{"formula": "SrAu4Sn", "sg": "F-43m", "xc": "r²SCAN", "elastic stiffness constant C11 [GPa]": 115, "elastic stiffness constant C12 [GPa]": 81.7, "elastic stiffness constant C44 [GPa]": 29.5}
{"formula": "Hg2 Mg1 Se4 Zn1", "sg": "I-42m", "case": "temperature: 300", "xc": "Boltzmann equation in r2SCAN+rVV10", "average lattice thermal conductivity at 300 K from the Boltzmann transport equation with r2SCAN [W m⁻¹ K⁻¹]": 1.04, "300 K lattice thermal conductivity (LTC) in the lowest-κ direction from r2SCAN Boltzmann transport calculations [W m⁻¹ K⁻¹]": 0.61, "max-to-min anisotropy ratio of the phonon thermal conductivity at 300 K from r²SCAN BTE calculations": 2.05, "mean fractional phonon linewidth ⟨Γ/ω⟩ at T = 300 K from vdW-corrected r²SCAN [%]": 5.9, "relative coherence contribution to the lattice thermal conductivity at 300 K (BTE, r2SCAN) [%]": 11.72}
{"formula": "As2 K4 Ni1", "sg": "R-3m", "xc": "r2SCAN+rVV10", "nearest-neighbour bond length d(Ni–As) [angstrom]": 2.21, "nearest-neighbour bond length d(K–As) [angstrom]": 3.36, "nearest-neighbour bond length d(K–Ni) [angstrom]": 3.39}
{"formula": "Cu1 Sb1 Yb1", "sg": "P6_3/mmc", "xc": "r²SCAN", "occupied Sb 5s band center relative to the Fermi level [eV]": -10.48, "electron occupation of the 5p subshell per antimony atom": 3.9, "occupied Sb 5p band center relative to the Fermi level [eV]": -3.53}
{"formula": "Ti4InN", "sg": "Cmcm", "case": "neutral In vacancy, In-rich", "xc": "r²SCAN", "unrelaxed defect formation energy [eV]": 3.93}
{"formula": "Hf1 P3 Y2", "sg": "P-3m1", "case": "point defect Sr_Y, 1 in every 8 substituted", "xc": "rev-vdW-DF2", "N(E) within ~0.4 eV of EF [states/eV per atom]": 0.222}
{"formula": "half-Heusler TiPtSn", "case": "(100)-oriented surface, top layer Pt, then TiSn, from the bulk band edges", "xc": "r²SCAN", "valence band maximum below the vacuum level [eV]": 4.95}
{"formula": "melt-quenched amorphous Se52Sb31As12Te5", "xc": "r2SCAN with HSE06's shift", "remark": "a learned potential made the glass; this method failed a lab check: Tauc gap, between like materials", "calculated Tauc band gap [eV]": 1.325}
{"formula": "Au1 Ba1 Se3 Y1", "sg": "C2/m", "xc": "r2SCAN+rVV10", "EFG Vzz (Ba) [×10²¹ V/m²]": 4.18, "barium electric field gradient (EFG) asymmetry parameter": 0.31, "Ba quadrupolar coupling constant CQ (absolute value) [MHz]": 23.9, "Ba NQR frequency ν_NQR (highest line) [MHz]": 12.1, "EFG Vzz (Y) [×10²¹ V/m²]": 2.28, "yttrium electric field gradient (EFG) asymmetry parameter": 0.79}
{"formula": "La2 O7 Pb4", "sg": "P-1", "case": "wavelength: 589", "xc": "HSE06", "index of refraction at λ = 589 nm (HSE06)": 2.17, "birefringence at 589 nm from the HSE06 band structure": 0.092}
{"formula": "Ca2FeRhO6", "sg": "P-1", "case": "(001) surface, ending in half a plane of Fe over O", "xc": "r²SCAN", "specific surface energy [J/m^2]": 1.27}
{"formula": "wurtzite BeTe", "case": "at p = 1 GPa", "xc": "PBEsol", "volume [Å3/atom]": 21.7}
{"formula": "Cu9 Ni2 Y3", "sg": "Immm", "xc": "r²SCAN", "EFG Vzz (Ni) [×10²¹ V/m²]": 0.73, "nickel electric field gradient (EFG) asymmetry parameter": 0.47, "Ni quadrupolar coupling constant CQ (absolute value) [MHz]": 2.87, "Ni NQR frequency ν_NQR (highest line) [MHz]": 1.49}
{"formula": "Co1 In1 Mg1 Zr1", "sg": "P4_2/mmc", "xc": "PBEsol", "N(E) within ~0.4 eV of EF [states/eV per atom]": 0.728, "spin polarisation of the electronic states near the Fermi level [%]": 8.80, "maximum site-projected spin moment [μ_B]": 0.255, "energy relative to the ordered F-43m structure [meV per atom]": 139.0}
{"formula": "BaMn(PO4)F2", "sg": "P21/c", "xc": "r2SCAN+U", "electron occupation of the 2p subshell per oxygen atom": 5.1, "DOS-weighted average of E − E_VBM over occupied O 2p states [eV]": -3.17, "electron occupation of the 2p subshell per fluorine atom": 5.7, "DOS-weighted average of E − E_VBM over occupied F 2p states [eV]": -4.02}
{"formula": "4H-SiC", "case": "P_Si–P_Si pair", "xc": "HSE06", "remark": "shallow levels aren't counted", "maximum stable defect charge q [e]": 2, "lowest charge at which the defect is stable [e]": 0}